Calculated properties

C4N5S3 (P-1) by r²SCAN → electronic DOS in a window of about ±0.4 eV centered on the Fermi energy 0.182 states/eV per atom
TlSc2C (P63/mmc, no. 194) by r²SCAN → calculated band gap 0.0 eV
CoMn5 (Cmmm, no. 65) by r2SCAN + spin-orbit coupling → orbital magnetic moment of cobalt with spins along the a axis 0.053 μB, orbital magnetic moment of cobalt with spins along c 0.053 μB
ScSrSi4N7(0001) surface (P63mc, no. 186), Si termination above SrN3 and, on the other side, Sc termination above N by r²SCAN → average surface energy 1.95 J/m^2, average of the principal surface stresses (mean of both faces, tension positive) 0.0 N/m
CsNa2PuCl6 (R3) by r2SCAN+rVV10 → nearest-neighbour bond length d(Na–Cl) 2.73 Å, nearest-neighbour bond length d(Pu–Cl) 2.73 Å, nearest-neighbour bond length d(Cs–Cl) 3.35 Å
Cr9Cd3TeS15 (P1, no. 1) by r²SCAN → highest magnetic moment on any atom 3.29 μB, magnetisation μ0M 0.59 T, energy gain of the FM state over the most stable alternative spin configuration 9 meV per magnetic atom
Pd2MgY2 (Immm, no. 71) by r²SCAN → mean Bader effective charge QB of Y 1.56 e, mean Bader effective charge QB of Mg 1.30 e, mean Bader effective charge QB of Pd -2.21 e
InIrCa2O6 (C2/m, no. 12) by r²SCAN → density ρ 6.418 g/cc, avg. NN distance rNN 2.060 Å, cell parameter a 9.575 Å, lattice parameter b 5.616 Å, c lattice constant 5.630 Å, conventional unit-cell parameter β 124.3 degrees
La6Rh4Pd (I-42m) by r²SCAN → Vzz(Rh) -7.26 ×10²¹ V/m², EFG asymmetry parameter η at the Rh site 0.60, Vzz(Pd) -17.5 ×10²¹ V/m², EFG asymmetry parameter η at the Pd site 0.00, magnitude of the Pd quadrupole coupling constant 279 MHz, Pd NQR frequency ν_NQR (highest line) 83.7 MHz
SnTl3K3Br8 (R-3m, no. 166) by r2SCAN+rVV10 → m*_DOS (electrons) 1.6 m_e, effective density of states in the conduction band at room temperature 4.9e+19 per cm³, energy separation to the next conduction band 0.25 eV, valence-band hole effective mass 4.9 m_e, effective hole mass for density of states calculations 10 m_e, VB effective density of states at room temperature 8.5e+20 per cm³
Zn2Rh4TiSi (P4/mmm, no. 123) by r²SCAN → interband ε2 at 0.5 eV 14, interband ε2 at 0.75 eV 20, interband ε2 at 1 eV 21, interband ε2 at 1.25 eV 20, interband ε2 at 1.5 eV 21, interband ε2 at 2 eV 20
PtTa2O6 (P42/mnm) by PET-OMat-S (machine-learned potential) → modulus of rigidity (Hill average) 64.01 GPa, isotropic Young's modulus in the Voigt–Reuss–Hill (VRH) scheme 172.0 GPa, elastic tensor component C11 225.8 GPa, elastic tensor component C12 154.7 GPa, elastic tensor component C13 151.5 GPa, elastic tensor component C33 294.0 GPa
Pt2W (I4/mmm, no. 139) by rev-vdW-DF2 → volume per atom 16 Å^3/atom
RhLaTeO6 (P-31c, no. 163), at 300 kelvin by r²SCAN → cubic anharmonicity of the forces at classical thermal amplitudes as a percentage of the harmonic term 13, percentage contribution of four-phonon processes to the scattering of heat-carrying phonons 4, wave-like tunneling share of κL in percent 4
Cd2TeSe (R3m, no. 160), temperature: 300 by HSE → lattice thermal cond. κ_latt ∥ c (T = 300 K, HSE06, Boltzmann eq.) 5.08 W/mK
Rh3Ca2O8 (C2/m, no. 12) by r²SCAN → net magnetization 0.0 μ_B/atom
Al3GaZn4Ba2 (P-4m2, no. 115) by r²SCAN → barium 5d density of states at the Fermi energy per eV per barium atom 0.68, zinc 3d density of states at the Fermi energy per eV per zinc atom 0.014, gallium 4s density of states at the Fermi energy per eV per gallium atom 0.059, gallium 4p density of states at the Fermi energy per eV per gallium atom 0.47, aluminum 3p density of states at the Fermi energy per eV per aluminum atom 0.59
BaLaAuSeS2 (Cmcm), N on S's site by r2SCAN+rVV10 with HSE06 band edges (remark: further charges may be stable) → (+/−) level relative to the valence band maximum 0.70 eV, (+/−) level's depth below the conduction band minimum 1.73 eV
ScCa3Se4 (P4/mmm, no. 123) by r²SCAN → mean Bader effective charge QB of Ca 1.47 e, mean Bader effective charge QB of Sc 1.65 e, mean Bader effective charge QB of Se -1.51 e
PdAg2Cs3Cl9 (P-3m1, no. 164) by r2SCAN+rVV10 → volume per atom 26 Å^3/atom
Ni3Li7 (C2/m, no. 12), keeping the Pd7Ni3 lattice by r²SCAN → electronic DOS in a window of about ±0.2 eV centered on the Fermi energy 0.476 states/eV per atom
Sn5Ni5NbTi4 (R3m, no. 160) by r²SCAN → Sn 5s orbital occupancy per atom 1.4, centre of gravity of the occupied Sn 5s states with respect to the Fermi energy -8.57 eV, Sn 5p orbital occupancy per atom 3.2, centre of gravity of the occupied Sn 5p states with respect to the Fermi energy -3.51 eV
perovskite CaPdH3 (Pm-3m) by r²SCAN → reflectance at 450 nm 22 %, reflectance at 550 nm 24 %, reflectance at 633 nm 64 %, reflectance at 650 nm 75 %
Al6Zn8Cu3Ca2 (P-1, no. 2) by r²SCAN → volume per atom 16 Å^3/atom
Ag2C2N2SeS (Pm, no. 6) by r²SCAN → electron effective mass 0.52 m_e
VMoO5 (P4/n) by r2SCAN0 → calculated band gap 4.6 eV; vs measured: optical gap = 0.9 eV (direct allowed plot, lower of two edges, photoacoustic spectroscopy)
Ca6Eu (R-3, no. 148), +2.4% (0001) biaxial strain by PET-OMat-S (machine-learned potential) → strain energy per atom 5.255 meV per atom, mean in-plane stress σ∥ (positive = tensile) 0.773 GPa
ZnCaSiTe4 (I-4, no. 82) by r²SCAN (remark: doubtful: the cell and its end members may not have kept one structure) → excess enthalpy over a mechanical mixture of I-42m Ca2SiTe4 and I-42m Zn2SiTe4 -10.40 meV per atom
AlCoFe7Nb3 (P3m1, no. 156) by r²SCAN → logarithmic derivative of the magnetic moment with respect to volume 1.21, bulk modulus under hydrostatic loading 171 GPa
MgCa2N2 (C2/m, no. 12), +1% (001) biaxial strain by GGA-PBEsol → lowest optical phonon frequency at Γ (imaginary shown as negative) 146.9 cm-1
chalcopyrite AgGaS2 (I-42d) by AM05 (remark: doubtful: it includes the strain energy of another functional's geometry) → formation energy -0.5 eV/atom; vs measured: formation enthalpy = -0.7846 eV/atom (298 K, EMF)
Cr2MgTe4 (Fd-3m, no. 227) by r2SCAN+rVV10 → rms atomic displacement of magnesium per Cartesian direction at 298 K 0.110 Å, rms atomic displacement of chromium per Cartesian direction at 298 K 0.094 Å, rms atomic displacement of tellurium per Cartesian direction at 298 K 0.098 Å